Calculated properties

## Mn(SO4)2 [C2/m]
r2SCAN+U+rVV10 results
unit cell volume (Z = 2): 253.9 Å³
volume per atom: 11.54 Å³

## AlCaSiN3 [P21, No. 4]
PET-MAD-S 1.6 (machine-learned potential) results
unit cell volume: 140.6 Å³
number of atoms in the cell: 12
volume per atom: 11.71 Å³